When ordered Ta0.75Nb0.25C [Pm-3m, no. 221] is calculated with r2SCAN+D3(BJ)+SOC, the unit cell volume (8 atoms) is 88.23 Å³ and the volume per atom is 11.03 Å³.
We ran DFT-HSE06 on Cu3AsSe4 [P-43m, no. 215] and found that its conventional cell volume (Z = 1) is 172.9 Å³.
When HfInTe2 [R-3m] is calculated with DFT-r2SCAN, the volume of the unit cell (hexagonal axes, Z = 3) is 403.8 Å³.
When FeMnLiO3 [C222, no. 21] is calculated with PBE+U, the conventional cell volume (Z = 4) is 291.8 Å³.
We ran DFT-r2SCAN on Al8Mo2W [C2/m, no. 12] and found that its unit cell volume (22 atoms) is 327.8 Å³ and its volume per atom is 14.90 Å³.
We ran DFT-HSE06 on CdMgSe2 [I-42d, no. 122] and found that its unit-cell volume is 441.3 Å³, its number of formula units Z is 4 and its volume per atom is 27.58 Å³.
We ran r2SCAN+SOC on PdY2Te [R3m, no. 160] and found that its conventional cell volume (hexagonal axes, Z = 3) is 328.7 Å³.
We ran r2SCAN0 on AlAu2BSe4 [I-4, no. 82] and found that its unit cell volume is 338.5 Å³ and its number of atoms in the cell is 16.
We ran DFT-r2SCAN on NaBaAgVSe4 [I-4] and found that its cell volume V is 439.8 Å³ and its number of formula units Z is 2.
We ran r2SCAN+rVV10 on AlIn2YS6 [C2/c, no. 15] and found that its cell volume is 975.2 Å³ and its number of formula units Z is 4.
When ZrTi7Si8 [Pmmm] is calculated with DFT-r2SCAN, the cell volume is 238.0 Å³, the number of formula units Z is 1 and the volume per atom is 14.88 Å³.
When ZnMn3C [Pm-3m, no. 221] is calculated with DFT-r2SCAN, the volume of the unit cell is 62.60 Å³, the number of formula units Z is 1 and the volume per atom is 12.52 Å³.
We ran DFT-r2SCAN on VLi2KO4 [I-42m, no. 121] and found that its volume of the unit cell is 198.9 Å³ and its number of formula units Z is 2.
When Ti4AlN3 [P63/mmc, no. 194] is calculated with DFT-r2SCAN, the unit cell volume (Z = 2) is 180.0 Å³ and the volume per atom is 11.25 Å³.
We ran DFT (LDA) on CsKTl2Pb2 [P4mm] and found that its conventional cell volume is 217.7 Å³, its number of formula units Z is 1 and its volume per atom is 36.28 Å³.
When CoAg4S3 [Cc, no. 9] is calculated with r2SCAN+rVV10, the volume of the unit cell is 609.6 Å³ and the number of atoms in the cell is 32.
We ran DFT-r2SCAN on BC8 Sn and found that its unit cell volume (16 atoms) is 514.5 Å³.
We ran PBE+U on Eu4BC4 [Pbam, no. 55] and found that its unit-cell volume (Z = 2) is 387.2 Å³ and its volume per atom is 21.51 Å³.
We ran DFT-r2SCAN on In2Al4As5Bi [P3m1, no. 156] and found that its volume of the conventional unit cell is 313.0 Å³, its number of formula units Z is 1 and its volume per atom is 26.08 Å³.
We ran r2SCAN+rVV10 on AgNaSe [Cmcm, no. 63] and found that its unit-cell volume (Z = 4) is 266.8 Å³.
We ran DFT-PBE on Hf4GaSe4S4 [F-43m, no. 216] and found that its unit-cell volume (52 atoms) is 1239 Å³.
When ZnLiFrTeSe [C2221, no. 20] is calculated with DFT-PBEsol, the conventional cell volume is 568.3 Å³ and the number of atoms in the cell is 20.
When ScCuCl4 [P2/c, no. 13] is calculated with r2SCAN+D4, the cell volume V (Z = 2) is 276.1 Å³ and the volume per atom is 23.01 Å³.
We ran DFT-HSE06 on Mo9AgTl2NaSe11 [Cc, no. 9] and found that its cell volume V is 2153 Å³, its number of formula units Z is 4 and its volume per atom is 22.43 Å³.
We ran r2SCAN+rVV10 on GeH4 [I213] and found that its unit-cell volume (40 atoms) is 371.2 Å³ and its volume per atom is 9.280 Å³.
When SeOBr2 [P-1, no. 2] is calculated with r2SCAN+D4, the volume of the conventional unit cell (8 atoms) is 227.0 Å³.
When barite-type SrSO4 is calculated with DFT-r2SCAN, the conventional cell volume is 308.2 Å³ and the number of atoms in the cell is 24.
We ran DFT-PBEsol on Mo2Si [I4/mcm, no. 140] and found that its unit cell volume (12 atoms) is 170.9 Å³.
When BiLaCaO2F4 [I4mm, no. 107] is calculated with PBE0, the cell volume V is 272.2 Å³ and the number of formula units Z is 2.
When Ni2Rh7 [P-31m, no. 162] is calculated with MACE-MPA-0 (machine-learned potential), the conventional cell volume (Z = 1) is 122.6 Å³.
We ran DFT-r2SCAN on LaMg4Cu2 [P42/mnm] and found that its volume of the unit cell is 295.0 Å³ and its number of atoms in the cell is 14.
We ran DFT-r2SCAN on RuInGa2 [Pmn21] and found that its cell volume (16 atoms) is 307.0 Å³ and its volume per atom is 19.19 Å³.